Simulation summary

Calculations on Pt2PdSe6 (space group P-31c) with DFT (LDA) (remark: doubtful: it includes the strain energy of another functional's geometry) yield an E_form of -0.38 eV/atom.
With DFT (r2SCAN), we obtain for BiHoSr₂O₆ (space group P2₁/c) an E_form of -2.69 eV/atom.
Calculations on a chemically disordered alloy of GeTeSe (24.4% Se) (space group R3m) with r²SCAN+rVV10 yield an E_form of -0.07 eV/atom.
Calculations on Rb2LaScS4 (space group P2/m) with r²SCAN+D3(BJ)-ATM yield an E_form of -2.13 eV/atom.
Calculations on Fe₂Y₃Si₄ (space group C2/m) with DFT (r2SCAN) yield an E_form of -0.66 eV/atom.
With r²SCAN+rVV10, we obtain for CuNiSc₂ (space group Fm-3m) an E_form of -0.36 eV/atom.
With DFT (r2SCAN), we obtain for Al₂DySi₂ (space group P-3m1) an E_form of -0.42 eV/atom.
Calculations on C3H11NO7P2Zn (space group P-1) with r²SCAN+rVV10 yield an E_form of -1.01 eV/atom.
Calculations on Ti2CoNi2Si4 (space group P3m1) with OFR2 (remark: doubtful: it includes the strain energy of another functional's geometry) yield an E_form of -0.63 eV/atom.
Calculations on Pt₃Ge (space group C2/m) with DFT (r2SCAN) yield an E_form of -0.32 eV/atom.
With r²SCAN+U, we obtain for Ni₂Sr₄O₇ (space group C2/m) an E_form of -2.32 eV/atom.
With DFT (r2SCAN), we obtain for Tl2Si2O7 (space group C2/m) an E_form of -1.98 eV/atom.